Computed values

We ran AM05 on tetragonal Sc-Ni-Zn compound Sc$_{3}$Ni$_{2}$Zn [P4/mmm] and found that its unit-cell volume is 97.05 Å³ and its number of atoms in the cell is 6.
We ran DFT-r2SCAN on cubic Mn-Co-Pd compound Mn$_{2}$CoPd [Fm-3m] and found that its conventional cell volume (Z = 4) is 215.4 Å³.
When orthorhombic B$_{3}$AsP$_{2}$ [Cmc2$_{1}$] is calculated with r2SCAN+rVV10, the unit cell volume is 293.8 Å³ and the number of formula units Z is 4.
We ran SevenNet-l3i5 (machine-learned potential) on monoclinic PbZn$_{3}$Se$_{2}$Te$_{2}$ [Pm] and found that its unit-cell volume is 473.1 Å³ and its number of atoms in the cell is 16.
When tetragonal In-Ni-Cu-Sn compound InNiCu$_{2}$Sn$_{8}$ [I4/mmm] is calculated with DFT-r2SCAN, the volume of the unit cell is 568.3 Å³ and the number of formula units Z is 2.
We ran PET-OMat-S (machine-learned potential) on tetragonal Hg$_{2}$CdZnO$_{4}$ (mercury cadmium zinc oxide) [I-42m] and found that its conventional cell volume is 263.3 Å³, its number of formula units Z is 2 and its volume per atom is 16.46 Å³.
When α-SnO [P4/nmm] is calculated with vdW-DF (remark: doubtful: it relaxed to a cell whose proportions differ from the given one's by over 8%), the unit cell volume is 86.13 Å³, the number of formula units Z is 2 and the volume per atom is 21.53 Å³.
We ran DFT-r2SCAN on CsZr3Se6 [Cm] and found that its unit-cell volume (Z = 2) is 677.0 Å³.
When monoclinic SnCSi$_{10}$ [Cm] is calculated with PET-MAD-S 1.6 (machine-learned potential), the unit cell volume (Z = 2) is 462.3 Å³.
When tetragonal Ta-Cr compound Ta$_{5}$Cr [P4/mmm] is calculated with DFT-r2SCAN, the unit cell volume (6 atoms) is 101.7 Å³.
When monoclinic C$_{8}$H$_{13}$Br$_{2}$NO$_{4}$ [P2$_{1}$] is calculated with r2SCAN+rVV10, the volume of the conventional unit cell is 554.4 Å³ and the number of formula units Z is 2.
When orthorhombic PbS (lead sulfide) [Cmcm] is calculated with rev-vdW-DF2, the volume of the conventional unit cell is 208.8 Å³ and the number of formula units Z is 4.
We ran DFT-PBE on hexagonal Li-Pt compound Li$_{4}$Pt$_{3}$ [P6/mmm] and found that its cell volume is 110.3 Å³ and its number of formula units Z is 1.
We ran DFT-r2SCAN on tetragonal LaRh$_{2}$As$_{2}$ (lanthanum rhodium arsenide) [P4/nmm] and found that its conventional cell volume (10 atoms) is 185.9 Å³ and its volume per atom is 18.59 Å³.
We ran DFT-r2SCAN on hexagonal Th-Pd-Be compound ThPd$_{3}$Be$_{2}$ [P6/mmm] and found that its unit cell volume is 92.10 Å³, its number of atoms in the cell is 6 and its volume per atom is 15.35 Å³.
We ran PET-OMAD-S (machine-learned potential) on monoclinic Cd$_{3}$ZnTe$_{2}$Se$_{2}$ [Pm] and found that its volume of the unit cell (8 atoms) is 236.4 Å³ and its volume per atom is 29.55 Å³.